DFT results

Calculations on BaCu₄S₄ in I4/m with DFT-r2SCAN yield a density of states at the Fermi energy of 0.53 per eV per atom.

With DFT-r2SCAN, we obtain for La₈Rh₂C in C2/m a density of states at the Fermi energy of 0.90 per eV per atom.